Simulation summary

glassy Hf17.7Zr8.3La6.3Y2.4O65.2 by r²SCAN (remark: a learned potential made the glass) => zero-frequency dielectric constant 21.025